Simulation summary

According to hybrid DFT (HSE06), the MgMoN2 (11-20) surface (P63/mmc) (4.3 Å thin film) has a surface ionization energy of 4.15 eV.
According to hybrid DFT (HSE06), the Cl10K4ORu2 (101) surface (I4/mmm) (terminated by half a layer of K, with 2 Cl beneath, from the bulk band edges) has a surface ionization energy of 6.41 eV.